At the r2SCAN+rVV10 level, CaB5O8(OH)·H2O (P2_1/c, #14) shows a shear modulus G of 30.1 GPa, a Young's modulus of elasticity of 75.8 GPa, a Poisson's ratio of 0.26, a mass per unit volume of 2.39 g cm⁻³, a bulk modulus −V(∂P/∂V) of 46.8 GPa and a universal anisotropy index (5G_V/G_R + K_V/K_R − 6) of 7.3.
According to DFT-r2SCAN, Sc4C2S (R-3m, #166) has a shear modulus G of 63 GPa and a Young's modulus of elasticity of 155 GPa.
According to DFT-r2SCAN, the titanium palladium antimonide Ti10PdSb5 (I422, #97) has a shear modulus G of 67.2 GPa, a Young's modulus of elasticity of 172 GPa, a Poisson's ratio of 0.28, a mass per unit volume of 6.84 g cm⁻³, a bulk modulus −V(∂P/∂V) of 131 GPa and a universal anisotropy index (5G_V/G_R + K_V/K_R − 6) of 0.31.
According to DFT-r2SCAN, CuNiMoNb5B6 (Cm, #8) has a shear modulus G of 194 GPa and a Young's modulus of elasticity of 469 GPa.
According to DFT-r2SCAN, Sc2AuZn3 intermetallic (Fmmm, #69) has a shear modulus G of 51.9 GPa, a Young's modulus of elasticity of 132 GPa, a Poisson's ratio of 0.27, a mass per unit volume of 7.67 g cm⁻³, a bulk modulus −V(∂P/∂V) of 92.9 GPa and a universal anisotropy index (5G_V/G_R + K_V/K_R − 6) of 0.40.
At the DFT-r2SCAN level, the vanadium chromium boride VCr2B2 (P4/mbm, #127) shows a shear modulus G of 213 GPa, a Young's modulus of elasticity of 517 GPa, a Poisson's ratio of 0.21, a mass per unit volume of 6.44 g cm⁻³, a bulk modulus −V(∂P/∂V) of 301 GPa and a universal anisotropy index (5G_V/G_R + K_V/K_R − 6) of 0.02.
At the DFT-r2SCAN level, low carnegieite (AlNaSiO4) shows a shear modulus G of 38.4 GPa, a Young's modulus of elasticity of 95.1 GPa, a Poisson's ratio of 0.24, a mass per unit volume of 2.55 g cm⁻³, a bulk modulus −V(∂P/∂V) of 60.2 GPa and a universal anisotropy index (5G_V/G_R + K_V/K_R − 6) of 0.30. When AlNaSiO4 (calcium ferrite type, Pnma) is measured, the bulk modulus is 220 GPa. When AlNaSiO4 (low nepheline, hexagonal, P63) is measured, the density is 2.62 g/cm³ (293 K). When AlNaSiO4 (nepheline, P63) is measured, the shear modulus is 28.2 GPa (natural mineral, Southeast Tuva), the Young's modulus is 77.4 GPa (natural mineral, Vishnevya Mts) and the Poisson's ratio is 0.24 (natural mineral, Vishnevya Mts).
At the DFT-r2SCAN level, pyrochlore Ti2Gd2O7 shows a shear modulus G of 107 GPa and a Young's modulus of elasticity of 273 GPa.